Computed values

Within r2SCAN with HSE06's shift, a-GeAsTe (atomic ratio Ge:As:Te = 22:27:51) (remark: a learned potential made the glass) is found to have a n at 1550 nm of 4.299.
a-GeSbTeSe (atomic ratio Ge:Sb:Te:Se = 48:5:18:29) was studied in r2SCAN with HSE06's shift (remark: a learned potential made the glass), where its n at 1550 nm equals 4.239.
a-PSeS (atomic ratio P:Se:S = 5:55:40) was studied in r2SCAN with HSE06's shift (remark: a learned potential made the glass), where its n at 1550 nm equals 2.360.
a-GeSbTeSe (atomic ratio Ge:Sb:Te:Se = 26:29:24:21) was studied in r2SCAN with HSE06's shift (remark: a learned potential made the glass), where its n at 1550 nm equals 4.659.
Within r2SCAN with HSE06's shift, a-GeAsTe (atomic ratio Ge:As:Te = 36:30:34) (remark: a learned potential made the glass) is found to have a n at 1550 nm of 4.590.
Within r2SCAN with HSE06's shift, a-GeTeS (atomic ratio Ge:Te:S = 21:45:34) (remark: a learned potential made the glass) is found to have a n at 1550 nm of 3.424.
amorphous Sb22Ge17Si16Te45 was studied in r2SCAN with HSE06's shift (remark: a learned potential made the glass), where its n at 1550 nm equals 4.344.
a-GeSiTe (atomic ratio Ge:Si:Te = 11:29:60) was studied in r2SCAN with HSE06's shift (remark: a learned potential made the glass), where its n at 1550 nm equals 3.107.